Computed values

Calculations on Pt3SbZn2 (P-3m1, No. 164) with HSE06 (remark: doubtful: it relaxed to a cell whose proportions differ from the given one's by over 8%) yield an average volume per atom of 16.0 A^3/atom. With r²SCAN, we obtain for dysprosium oxysulfide (P-3m1, No. 164) a band center of the strongest IR absorption of 379 cm^-1, an IIR of the strongest band of 1739 km/mol, a total infrared absorption intensity of 3567 km/mol and an ωLO,max of 560 cm^-1. Calculations on CaCo(SeO4)2 (R-3) with r2SCAN+U yield a fully spin-polarised energy range at the top of the valence band of 0.29 eV and a width of the fully spin-polarized energy window above the CBM of 0.09 eV. With r²SCAN, we obtain for Al2Ca3Zn9 (Immm, No. 71) a modulus of rigidity (G) of 34.1 GPa, a Young's modulus E of 86.7 GPa, a lateral contraction ratio ν of 0.27, a theoretical density of 4.95 g/cm3, a bulk modulus of elasticity of 62.4 GPa and a Ranganathan–Ostoja-Starzewski anisotropy index of 1.5. Calculations on the (1 0 0) surface of Ag2GeMgO4 (I-4, No. 82) (slab thickness = 10.0 Å) with HSE06 yield a surface ionisation energy of 6.99 eV. Calculations on AgBiFr2I6 (Fm-3m, No. 225) with r2SCAN+rVV10 yield a highest I NQR frequency of 231 MHz. With r2SCAN+rVV10 shifted to the HSE06 gap, we obtain for CaGa6Se10 (C2, No. 5) a computed blueshift of the absorption onset from the bandgap of 0.27 eV, a lowest photon energy with direct absorption coefficient α_dir ≥ 10 μm⁻¹ of 3.60 eV, an α_direct at λ = 589 nm of 0.00 per μm and an ideal solar cell efficiency for a 0.5 μm thick absorber with direct absorption only of 9.6 %. With r²SCAN, we obtain for CaS6Sr (C2, No. 5) an energy above the convex hull of 66 meV per atom, a cohesive energy of 3.87 eV/atom and a theoretical density of 2.79 g/cm3. Calculations on aluminum (Pm, No. 6) with r²SCAN yield a weighted surface energy of the Wulff shape of 0.54 J m⁻², a dominant facet family's share of the equilibrium crystal shape (ECS) area of 55 %, an ECS flatness of 2.47, a particle elongation (Gibbs–Wulff construction) of 1.07, a sphericity of the Wulff shape of 0.75 and a formation energy ΔEf for a 5 nm crystallite of 0.163 eV/atom. As measured, Al (fcc, Fm-3m) has a mean surface energy of 1.14 J/m². With r²SCAN, we obtain for V3Fe (P4/mmm) a TCW of -2460 K. Calculations on AsAu2RbS4 (I222, No. 23) with HSE06 yield an a-axis lattice constant of 6.235 Å, a length of lattice vector b of 8.346 Å, a cell parameter along the c axis of 8.873 Å, a theoretical density of 4.909 g/cm3, an avg. NN distance rNN of 2.401 Å and a minimum interatomic distance of 2.199 Å. With r²SCAN, we obtain for MgScZr (I4mm, No. 107) a formation energy from the elements of -0.03 eV/atom. Calculations on p-type carriers in AsBCa3O3 (P63/mmc, No. 194) with HSE06 + spin-orbit coupling yield a Seebeck coefficient S at T = 900 K and doping concentration 1e+18 cm⁻³ of 819 uV/K, a Seebeck coefficient S at T = 900 K and doping concentration 1e+19 cm⁻³ of 621 uV/K, a Seebeck coefficient S at T = 900 K and doping concentration 1e+20 cm⁻³ of 425 uV/K and a Seebeck coefficient S at T = 900 K and doping concentration 1e+21 cm⁻³ of 240 uV/K. With r²SCAN, we obtain for Ba2CuO4 (I4/mmm) a number of 5p electrons per barium atom in filled states of 5.9, an occupied Ba 5p band center relative to the Fermi level of -10.38 eV, a number of 3d electrons per copper atom in filled states of 8.9, an occupied Cu 3d band center relative to the Fermi level of -3.57 eV, a number of 2p electrons per oxygen atom in filled states of 5.1 and an occupied O 2p band center relative to the Fermi level of -1.71 eV. Calculations on the KCl (100)/CsH (100) interface, lattice match 2 with r2SCAN+rVV10 with HSE06 band edges yield a valence band offset of KCl with respect to CsH of -3.37 eV and a conduction band offset of KCl with respect to CsH of -0.00249 eV. Calculations on GeSiY2 (Pmc21, No. 26) with r²SCAN yield an unscreened free-electron (Drude) plasma energy of 3.63 eV, a lowest bare plasma energy over all polarisations of 2.25 eV, a lowest plasmon energy of 14.94 eV, a total solar absorptance of an opaque surface of 52 %, a daylight transmittance of a 10 nm film of 30 % and a spectral extent of optical hyperbolicity of 0.23 eV. With r2SCAN+rVV10, we obtain for a Ru (0001) coating on corundum-type Ga2O3 (01−12) a metal–substrate distance of 2.02 Å. Calculations on the (1 0 1) surface of As4CdIn2Sn (I-42m, No. 121) (top layer As, then In, As and Sn) with r2SCAN+rVV10 yield a workfunction of 5.00 eV. Calculations on Cu2Pd3Ti2 (C2/m, No. 12) with r²SCAN yield a computed E_gap of 0.00 eV. With r2SCAN+rVV10, we obtain for Cu4I2O (C2, No. 5) a computed direct band gap of 0.36 eV. Calculations on sodium in an interstitial position in cubic scandium oxide (Ia-3, No. 206) with HSE06 (remark: further charges may be stable) yield a PL FWHM (300 K, hole capture, initial charge 0) of 0.67 eV. Calculations on Sr3Ca3Ga4 (Amm2) with r²SCAN yield a product of resistivity and electron mean free path along the least favourable axis of 36.6 ×10⁻¹⁶ Ω m² and a transport spin polarization Pt of 9 %. Calculations on GeHfSc (P4/nmm, No. 129) with r²SCAN yield a minimum scandium–germanium bond distance d_min of 2.83 Å and a Hf–Hf nearest-neighbor distance of 2.87 Å. With r²SCAN, we obtain for AuLaNi2 (Pmma, No. 51) a product of resistivity and electron mean free path along the least favourable axis of 20.6 ×10⁻¹⁶ Ω m². Calculations on B2BaS6 (Cmce, No. 64) (temp. 600 K) with r²SCAN yield a median mean free path of heat-carrying phonons of 3.3 nm, a median phonon group velocity (heat-carrying modes) of 1.8 km s⁻¹ and a median lifetime of the phonons responsible for heat conduction of 1.6 ps. Calculations on O16Pt12Zn (Fm-3, No. 202) with r²SCAN yield a formation energy from the elements of -0.64 eV/atom. With r2SCAN+rVV10, we obtain for ClGaHgS (P3m1, No. 156) an average partial charge on mercury by Bader partitioning of 0.03 e, an average partial charge on gallium by Bader partitioning of 1.39 e, an average partial charge on sulfur by Bader partitioning of -0.87 e and an average partial charge on chlorine by Bader partitioning of -0.55 e. With PBEsol, we obtain for a neutral In vacancy in MgAuIn (P-62m) (27-atom cell, from the pure elements) a formation energy E_f of 1.00 eV. With r2SCAN+rVV10, we obtain for Cl3KNaTl (P21/m, No. 11) a mean Bader basin volume V_Bader of K of 21.4 Å³, a mean Bader basin volume V_Bader of Na of 9.8 Å³, a mean Bader basin volume V_Bader of Tl of 34.2 Å³ and a mean Bader basin volume V_Bader of Cl of 35.8 Å³. With r2SCAN+U, we obtain for Cu2Li14O48Os7Ta9 (R3, No. 146) a max. atomic moment of 1.29 μ_B, a net magnetization of 0.00 T and an energy by which FM order is favored over the best competing order of -73 meV per magnetic atom. With vdW-DF-C09, we obtain for arsenic dioxide (Pmna, No. 53) (at 4.5 GPa) a D(E) averaged from about 0.4 eV below to about 0.4 eV above EF of 0.041 states/eV per atom. With r²SCAN, we obtain for the (0 1 1) surface of monoclinic barium orthotitanate (top layer O, then O and Ba, from the bulk band edges) a conduction band minimum below the vacuum level of 0.28 eV.